Computed values

Within r2SCAN meta-GGA, Pd5GaBi (P4/mmm) is found to have an electric field gradient (EFG) Vzz at gallium nuclei of -1.21 ×10²¹ V/m², a gallium electric field gradient (EFG) asymmetry parameter of 0.00, a Ga NQCC (absolute value) of 5.02 MHz, a position of the highest-frequency peak in the gallium NQR spectrum of 2.51 MHz, an electric field gradient (EFG) Vzz at bismuth nuclei of -26.8 ×10²¹ V/m² and a bismuth electric field gradient (EFG) asymmetry parameter of 0.00.
Within r2SCAN+rVV10, HgAl2Cl8 (C2/c) is found to have an electric field gradient (EFG) Vzz at aluminum nuclei of -1.76 ×10²¹ V/m², an aluminum electric field gradient (EFG) asymmetry parameter of 0.21, an Al NQCC (absolute value) of 6.23 MHz and a position of the highest-frequency peak in the aluminum NQR spectrum of 1.85 MHz.
SrCuGaGe2 (I-4m2) was studied in r2SCAN meta-GGA, where its electric field gradient (EFG) Vzz at germanium nuclei equals -9.31 ×10²¹ V/m², its germanium electric field gradient (EFG) asymmetry parameter equals 0.39, its Ge NQCC (absolute value) equals 44.1 MHz and its position of the highest-frequency peak in the germanium NQR spectrum equals 7.26 MHz.
Within r2SCAN meta-GGA, FePd13 (C2/m) is found to have an electric field gradient (EFG) Vzz at iron nuclei of 2.26 ×10²¹ V/m² and an iron electric field gradient (EFG) asymmetry parameter of 0.76.